Mo5NbW6 (Immm) by r²SCAN -> electronic density of states N(E_F) with SO coupling 0.41 per eV per atom
AuCuZn5 (Imma) by r²SCAN -> electronic density of states N(E_F) with SO coupling 0.22 per eV per atom
As2BaBi (C2/m) by r2SCAN+rVV10 -> electronic density of states N(E_F) with SO coupling 0.13 per eV per atom
Sc3IrPd2 (P4/mmm) by r²SCAN -> electronic density of states N(E_F) with SO coupling 0.52 per eV per atom